Simulation summary

- MgCdO2 in R3m: DFT (r2SCAN) electronic permittivity 3.99, ionic permittivity 3.69, refractive index 2.00, birefringence 0.006, reflectance below the gap 0.111, electronic polarisability 6.65 Å³ per formula unit
- CaGa2(SeO3)4 in P-1: DFT (r2SCAN) bulk over shear modulus 1.79, longitudinal sound speed 4.96 km/s, transverse sound speed 2.81 km/s, mean sound speed 3.12 km/s, Debye temperature 393 K, minimum lattice thermal conductivity 1.1 W/(m K)
- CrGeS3 in R-3: r2SCAN+rVV10 energy of formation -0.7 eV/atom
- monoclinic Ag2CdSiSeS3 in Cm: DFT (r2SCAN) electron Frohlich coupling 0.556, electron polaron binding 16 meV, electron polaron mass 0.22 m_e, hole Frohlich coupling 1.38, hole polaron binding 40 meV, hole polaron mass 1.5 m_e
- tetragonal Ba4BiTe2Br in I4/mmm: HSEsol computed smallest direct gap 0.942 eV, hole mass (harmonic mean over directions) 0.325 m_e
- LiV2(PO4)3 in P21/c: r2SCAN+U electrons per atom (filled shells, V 3d) 2.9, band centre from the valence band top (filled shells, V 3d) -3.74 eV, electrons per atom (filled shells, P 3p) 1.0, band centre from the valence band top (filled shells, P 3p) -6.14 eV, electrons per atom (filled shells, O 2p) 5.0, band centre from the valence band top (filled shells, O 2p) -3.90 eV
- lithium niobate-type zinc metagermanate, Al at the Zn position, at the chemical potential limit most favorable to the defect: r2SCAN with HSE06 band edges (remark: further charges may be stable) formation energy with Fermi level at valence band top (charge +1) -2.80 eV, formation energy with Fermi level at valence band top (charge 0) 0.86 eV
- monoclinic NaTl2VCl6 in C2/m: r2SCAN+U+rVV10 distance to the next valence band of its spin 0.09 eV
- trigonal SrRuTeO6 in P312: DFT (LDA) largest spin moment on one atom 1.422 μB
- A15 V3Co: Meep, on r2SCAN wire-grid extinction ratio at 365 nm 33.8 dB, wire-grid transmittance at 365 nm 67 %
- rhombohedral Hf3Cu2Al7 in R-3m: DFT (r2SCAN) volume 16 Å³/atom
- tetragonal AgGa5Se4S4 in P-42m, T = 600 K: DFT (r2SCAN) median speed (heat carriers along the worst direction) 1.6 km/s, median lifetime (heat carriers along the worst direction) 31 ps